DFT results

Compound  Space group  System  Functional  Remark  Result
InVTe$_2$O$_8$  P2$_1$/c  -  hybrid DFT (HSE06)  -  electronic contribution to the dielectric constant 4.22; refractive index 2.06; n$_{max}$ − n$_{min}$ 0.176; optical reflectivity at photon energies below E$_g$ 0.119; electronic polarizability α$_e$ 20.6 Å³ per formula unit
BaHf(BO3)2  R-3c  -  DFT (r2SCAN)  -  mass density 5.53 g cm⁻³; energy relative to the most stable decomposition products -35 meV per atom; cohesive energy (E$_{coh}$) 6.99 eV/atom
ScPd5S  P4/mmm  -  DFT (r2SCAN)  -  average QTAIM charge of Sc 1.69 e; average QTAIM charge of Pd -0.25 e; average QTAIM charge of S -0.45 e
barium bismuth indium oxide Ba$_2$BiInO$_6$  Fm$\bar{3}$m  -  HSE06 with spin–orbit coupling  -  intrinsic carrier concentration at 600 K 9.9e+15 cm^-3; intrinsic carrier concentration at 900 K 3.5e+17 cm^-3
intermetallic FeRhPd  I4mm  -  DFT (r2SCAN)  -  ε′(633 nm) -12; dielectric loss factor ε″ at 633 nm wavelength 27
Ba$_3$P$_2$Se$_8$  P2$_1$/c  -  r2SCAN+rVV10  -  linear pressure coefficient of E$_g$ -59.8 meV/GPa; theoretical volumetric deformation potential of the energy gap 1.99 eV; theoretical V(∂E$_g$^dir/∂V) 1.99 eV; incompressibility K 33.3 GPa
strontium titanium oxide SrTiO$_3$  R$\bar{3}$c  Ti monovacancy (VTi)  r2SCAN with HSE06 band edges  further charges may be stable; By its imaginary polar vibration the perfect crystal would distort at 0 K, and these numbers are for the undistorted form  zero-phonon line for electron capture in charge state +1 2.27 eV; reorganisation energy λ for electron capture by a centre of charge +1 1.12 eV; average vibrational quantum for electron capture by a centre of charge +1 95 meV; S (Huang–Rhys, lower bound) for e⁻ capture at q = +1 11.8; classical barrier for nonradiative electron capture in the +1 charge state 0.29 eV; emission peak energy for radiative electron capture in charge state +1 1.15 eV
cesium palladium rhodium oxide CsPd$_2$Rh$_2$O$_8$  P4$_2$/m  (1 3 0) facet  DFT (r2SCAN)  -  surface energy σ 1.06 J m⁻²
Xe  P6$_3$/mmc  P = 3 GPa  HSE06+D3  -  softest optical mode frequency at q = 0 (negative if unstable) 34.45 1/cm
zinc manganese gallium selenide ZnMnGa$_4$Se$_8$  C2  -  r2SCAN+rVV10  -  energy separation to the next valence band of the same spin 0.01 eV
Pd3InSb8  R-3  -  r2SCAN+rVV10  -  partial DOS of Pd 4d states at E$_F$ per eV and Pd atom 0.20; partial DOS of In 5s states at E$_F$ per eV and In atom 0.043; partial DOS of In 5p states at E$_F$ per eV and In atom 0.13; partial DOS of Sb 5s states at E$_F$ per eV and Sb atom 0.060; partial DOS of Sb 5p states at E$_F$ per eV and Sb atom 0.52
Li2SrHfF8  I-4  -  hybrid DFT (HSE06)  -  theoretical minimum direct band gap 9.52 eV; theoretical band gap in the presence of spin-orbit coupling 9.44 eV; theoretical lowest direct bandgap including spin-orbit interaction 9.51 eV
defect chalcopyrite CdAl$_2$Se$_4$  -  at T = 300 K  r2SCAN+rVV10  -  κ$_L$ along a 4.7 W m-1 K-1; κ$_{lat}$ (b axis) 4.7 W m-1 K-1; κ$_{lat}$ (c axis) 4.8 W m-1 K-1
iron germanide Fe$_3$Ge  Fm$\bar{3}$m  -  DFT (r2SCAN)  -  shortest Fe–Fe distance 2.49 Å; Fe–Ge nearest-neighbor distance 2.49 Å
cesium manganese plutonium fluoride Cs$_2$Mn$_3$PuF$_{12}$  C2/m  -  r2SCAN+U  -  magnetic moment at the Pu site 4.16 μB
intermetallic Ti$_4$NiRh  P4/mmm  -  DFT (r2SCAN)  -  density of states at the Fermi energy 0.60 per eV per atom
CuP$_2$MoSe$_6$  C2  -  rev-vdW-DF2  -  net magnetic moment μ 0.29 μ_B/atom
rubidium mercury zirconium oxide Rb$_2$HgZr$_3$O$_8$  R3m  -  DFT (r2SCAN)  -  theoretical lowest direct bandgap including spin-orbit interaction 2.79 eV
intermetallic ScZr$_2$Cu$_2$  P4/mbm  -  DFT (r2SCAN)  -  volume-normalized absorption cross section of a small nanosphere in water (400–700 nm) 22 μm²/μm³; volume-normalized absorption cross section of a small nanosphere in water (700–1350 nm) 5.0 μm²/μm³
Pb2GeTe2F2  P-4m2  on the lattice of Ba2GeTe2F2  DFT (PBEsol)  without LO-TO splitting  highest optical phonon frequency at Γ 197 1/cm
intermetallic YPtAl$_3$  Pnma  -  DFT (r2SCAN)  -  4d orbital population per Y atom (occupied states) 2.2; DOS-weighted average of E − E$_F$ over occupied Y 4d states -2.03 eV; 5d orbital population per Pt atom (occupied states) 9.0; DOS-weighted average of E − E$_F$ over occupied Pt 5d states -4.66 eV; 3p orbital population per Al atom (occupied states) 2.2; DOS-weighted average of E − E$_F$ over occupied Al 3p states -3.43 eV
Ir2Cu3Al3  P-62m  -  revTPSS  -  density of states within about 0.2 eV of the Fermi energy 0.273 states/eV per atom
MnPS$_3$  C2/m  -  r2SCAN+rVV10  -  C11 109 GPa; C12 32.8 GPa; C13 6.5 GPa; C22 110 GPa; C23 7.1 GPa; C33 34.9 GPa
intermetallic HoPtSn  P$\bar{6}$2m  -  DFT (r2SCAN)  -  average QTAIM charge of Ho 1.66 e; average QTAIM charge of Pt -1.74 e; average QTAIM charge of Sn 0.08 e
C$_{11}$H$_{16}$NO$_5$P  P2$_1$  -  r2SCAN+rVV10  -  mean C Bader volume 9.6 Å3; mean H Bader volume 5.2 Å3; mean P Bader volume 3.5 Å3; mean O Bader volume 17.8 Å3; mean N Bader volume 12.5 Å3
CaLaFeTiO$_6$  Pc  at T = 600 K  r2SCAN+U  -  κ$_L$ along a 2.4 W m-1 K-1; κ$_{lat}$ (b axis) 2.1 W m-1 K-1; κ$_{lat}$ (c axis) 2.3 W m-1 K-1
ZrNbGe$_2$Sb$_2$  P4mm  -  DFT (r2SCAN)  -  ε$_2$^inter(3 eV) 24; ε$_2$^inter(5 eV) 17
lanthanum magnesium manganese germanide LaMgMnGe$_2$  I$\bar{4}$m2  -  DFT (r2SCAN)  -  volume-normalized absorption cross section of a small nanosphere in water (400–700 nm) 14 μm²/μm³; volume-normalized absorption cross section of a small nanosphere in water (700–1350 nm) 5.6 μm²/μm³
BiGa$_3$(BO$_3$)$_4$  R32  -  DFT (r2SCAN)  -  4p orbital population per Ga atom (occupied states) 0.8; occupied Ga 4p band centre relative to the VBM -4.93 eV; 2p orbital population per B atom (occupied states) 1.0; occupied B 2p band centre relative to the VBM -4.97 eV; 2p orbital population per O atom (occupied states) 4.9; occupied O 2p band centre relative to the VBM -3.33 eV
Sr$_6$Bi$_2$SbP  P2$_1$/c  -  r2SCAN+rVV10  -  C46 -1.4 GPa
C$_{13}$H$_{12}$N$_2$O  P$\bar{1}$  -  r2SCAN+rVV10  -  C24 -2.1 GPa; C25 -0.7 GPa; C26 -3.6 GPa; C34 5.8 GPa; C35 2.1 GPa; C36 1.4 GPa
β-WO$_3$(1 1 0) slab  Pbcn  outermost layer WO$_{0.5}$ (out of WO), subsurface 0.5 O (out of WO) and 2 O  DFT (r2SCAN)  -  theoretical energy gap at the surface 1.80 eV